Calculated properties

At the PBE+U level, Fe6OF11 in Amm2 shows a volume of the conventional unit cell of 450.0 Å³ and a number of atoms in the cell of 36. At the AM05 level, ordered Zn0.5Cd0.5SnO3 in R3 shows a conventional cell volume (hexagonal axes, 30 atoms) of 370.2 Å³.